Computed values

We ran r²SCAN+rVV10 on tetragonal HfO2(100) deposited on c-BN(110) and found that its work of separation is 2.60 J/m², its shortest distance across is 1.53 Å and its interface dipole is -2.55 eV.
We ran r²SCAN + spin-orbit coupling on free holes in monoclinic BaMoO4 in P2_1/m and found that its Seebeck coefficient at 600 K (doping 1e+18 per cm³) is 810 μV/K, its Seebeck coefficient at 600 K (doping 1e+19 per cm³) is 612 μV/K, its Seebeck coefficient at 600 K (doping 1e+20 per cm³) is 414 μV/K and its Seebeck coefficient at 600 K (doping 1e+21 per cm³) is 216 μV/K.
When hexagonal N in P6_3/mmc (+2% biaxial strain in the (0001) plane, other dimensions held) is calculated with r²SCAN+D3(BJ), the mean electron effective mass is 1.69 electron masses.
We ran r²SCAN on tetragonal SrRhCuSi2 in I-4m2 and found that its reflectance (450 nm) is 33 %, its reflectance (550 nm) is 34 %, its reflectance (633 nm) is 57 % and its reflectance (650 nm) is 61 %.
When an O vacancy in monoclinic AgCuO2 in C2/m is calculated with r²SCAN with HSE06 band edges, the transition level above valence band (0/-1) is 0.80 eV and the transition level below conduction band (0/-1) is 0.08 eV.
When silicon magnesium oxynitride glass (Si0.95Mg0.05O0.066N1.256) is calculated with r²SCAN with HSE06's shift (remark: a learned potential made the glass), the calculated Tauc gap is 4.484 eV and the refractive index at 633 nm is 2.004.
When rhombohedral CaLuAgTe3 in R3m is calculated with HSE06, the calculated band gap is 1.56 eV.
When C4H10N2S4 in P21/c (+1.5% shear strain between [010] and [001]) is calculated with r²SCAN+D4, the hole mass (harmonic mean over directions) is 1.336 m_e.
When monoclinic GaBAsSb in Cc is calculated with PBEsol (remark: without LO-TO splitting), the highest zone-center phonon frequency is 587 cm⁻¹.
We ran r²SCAN on orthorhombic V3GaC in Cmcm and found that its resistivity at 300 K (a) is 61 μΩ cm, its resistivity at 300 K (b) is 120 μΩ cm and its resistivity at 300 K (c) is 59 μΩ cm.
When rhombohedral NiAg2Mn2O6 in R3 is calculated with r²SCAN, the net magnetic moment is 0.18 μB per atom.
We ran SevenNet-0 (machine-learned potential) on CoGe2Al6 in P-62m and found that its lowest optical phonon at the zone centre (negative if imaginary) is -49.61 cm⁻¹.
When the (110) orthorhombic Co2Ni2GeSi3 surface in Fmm2 (11.0 Å film) is calculated with BEEF-vdW (remark: doubtful), the work function is 5.04 eV.
We ran r²SCAN on tetragonal ThIr2Zn2 in P4/mmm and found that its mean Bader charge (Th) is 1.96 e, its mean Bader charge (Ir) is -1.28 e and its mean Bader charge (Zn) is 0.30 e.
When rhombohedral SrCa8Sb6 in R-3 is calculated with r²SCAN+rVV10, the bulk over shear modulus is 2.00, the longitudinal sound speed is 3.90 km/s, the transverse sound speed is 2.14 km/s, the mean sound speed is 2.38 km/s, the Debye temperature is 218 K and the minimum lattice thermal conductivity is 0.43 W/(m K).
When n-type carriers in rhombohedral HgIn4As4Se in R3m is calculated with r²SCAN + spin-orbit coupling (remark: The undoped crystal's own electrons and holes change the coefficient by 10 μV/K or more up to 10¹⁸ per cm³ at 600 K and up to 10¹⁹ at 900 K, and the second set's often at heavier doping and lower temperature too. Those values hang on the gap, and on giving electrons and holes the same relaxation time. r2SCAN can close a real gap), the Seebeck coefficient at 600 K (doping 1e+18 per cm³) is -87 μV/K and the Seebeck coefficient at 600 K (doping 1e+19 per cm³) is -69 μV/K.